GaAlSb2 [R3m] by PBE -> volume of the conventional unit cell (hexagonal axes) 361.8 Å³, number of formula units Z 3
cubic SrCaAuBi [F-43m] by MACE-MPA-0 (machine-learned potential) -> cell volume 478.4 Å³, number of atoms in the cell 16
trigonal ordered In0.75Ga0.25S [P3m1] by PET-OMat-S+D3(BJ) (machine-learned potential) -> conventional cell volume (8 atoms) 199.6 Å³, volume per atom 24.95 Å³
B27 titanium monosilicide by PBE -> unit-cell volume 119.6 Å³, number of formula units Z 4, volume per atom 14.95 Å³
hexagonal Ru2Ag [P-6m2] by r²SCAN -> volume of the unit cell (Z = 2) 88.70 Å³
orthorhombic WPt [Pmma] by vdW-DF2 -> unit cell volume 66.80 Å³, number of atoms in the cell 4
tetragonal Cu2GaBS4 [I-4] by PET-MAD-S 1.6 (machine-learned potential) -> unit cell volume (16 atoms) 260.2 Å³, volume per atom 16.26 Å³
monoclinic Cs6S11 [Cm] by r2SCAN+rVV10 -> unit cell volume 1126 Å³, number of atoms in the cell 34
monoclinic Cs2SnTe4 [C2/m] by r2SCAN+rVV10 -> cell volume V 1260 Å³, number of formula units Z 4
rhombohedral HfNbCN [R3m] by MACE-MPA-0 (machine-learned potential) -> unit cell volume (hexagonal axes, 12 atoms) 138.3 Å³
monoclinic CaMg5Al2 [C2/m] by HSE06 -> cell volume V 373.9 Å³, number of atoms in the cell 16
tetragonal NaLaHf2O6 [P4/mmm] by PBEsol -> volume of the unit cell (Z = 1) 136.1 Å³, volume per atom 13.61 Å³
tetragonal YPaC3 [P4/mmm] by r²SCAN -> unit cell volume 75.85 Å³, number of atoms in the cell 5
orthorhombic Ru4Ni [Immm] by PET-OMat-S (machine-learned potential) -> cell volume V 132.9 Å³, number of atoms in the cell 10
trigonal WSiGe [P3212] by PBEsol -> cell volume V 127.3 Å³, number of formula units Z 3, volume per atom 14.14 Å³
tetragonal aluminium orthophosphate [I-4] by LDA -> conventional cell volume (Z = 2) 181.4 Å³, volume per atom 15.11 Å³
rhombohedral dititanium nitride [R-3m] by TPSS -> cell volume (hexagonal axes) 111.9 Å³, number of formula units Z 3
tetragonal Cr2Ga [I4/mcm] by r²SCAN (remark: doubtful: it relaxed to a cell whose proportions differ from the given one's by over 8%) -> cell volume (12 atoms) 160.2 Å³, volume per atom 13.35 Å³
monoclinic GdWO4Cl [C2/m] by r²SCAN -> volume of the unit cell (28 atoms) 502.3 Å³, volume per atom 17.94 Å³
tetragonal Cu4ZrS4 [I-42m] by r²SCAN -> cell volume 330.3 Å³, number of atoms in the cell 18
orthorhombic Mg2Ti3Pt23 [Pmmm] by r²SCAN -> unit cell volume (Z = 1) 423.9 Å³
rhombohedral BaAl2SnO6 [R32] by rigid-ion Morse (force field) -> unit cell volume (hexagonal axes) 331.8 Å³, number of formula units Z 3
tetragonal AgAlSnS4 [I-4] by r2SCANh -> unit cell volume (14 atoms) 338.0 Å³, volume per atom 24.14 Å³
orthorhombic Sn5Pb2Si3 [Imm2] by r²SCAN -> conventional cell volume 624.5 Å³, number of formula units Z 2